DFT results

YAu$_{8}$Al$_{2}$ (space group C2/m, no. 12) / r2SCAN meta-GGA / interband ε$_{2}$ at 0.5 eV: 72 / interband ε$_{2}$ at 0.75 eV: 52 / interband ε$_{2}$ at 1 eV: 48 / interband ε$_{2}$ at 1.25 eV: 40 / interband ε$_{2}$ at 1.5 eV: 30 / interband ε$_{2}$ at 2 eV: 20
epsilon-hafnium dihydride (space group I4/mmm, no. 139) / HSE06 + SOC / S$_{undoped}$(300 K) with DOS scattering: -10 uV/K / S$_{undoped}$(600 K) with DOS scattering: -22 uV/K / S$_{undoped}$(900 K) with DOS scattering: -32 uV/K
Mn$_{2}$InCr$_{3}$Se$_{8}$ (space group R-3m, no. 166) / DFT (PBEsol) / density: 5.65 g cm⁻³ / energy relative to competing phases: 59 meV atom⁻¹
Ti$_{3}$MnFe$_{2}$ (space group P4/mmm, no. 123) / r2SCAN meta-GGA (remark: doubtful) / net spin moment: 0.11 μ_B/atom
CaCrO$_{4}$(101) with a BaTe(100) overlayer / r2SCAN+rVV10 / interfacial work of separation: 0.515 J m-2 / shortest distance across the interface: 2.83 angstrom / interfacial dipole: 0.978 eV
AgGa (space group Pmmn) / r2SCAN meta-GGA / ω$_{p}$: 7.24 eV / Fermi velocity v$_{F}$ (rms): 11.6 ×10⁵ m/s / ρ·λ: 11.3 ×10⁻¹⁶ Ω m² / lowest Drude plasma frequency: 6.75 eV / maximum plasma energy ħω_p: 7.71 eV / figure of merit ρλ along the optimal transport axis: 10.0 ×10⁻¹⁶ Ω m²
Pb(SeH)Br (space group C2/m, no. 12) / r2SCAN+rVV10 / ⟨q$_{Bader}$⟩(Pb): 1.06 e / ⟨q$_{Bader}$⟩(H): -0.05 e / ⟨q$_{Bader}$⟩(Se): -0.37 e / ⟨q$_{Bader}$⟩(Br): -0.64 e
TiSe2 (space group R-3m) / r2SCAN+rVV10 / E$_{f}$: -1.27 eV atom⁻¹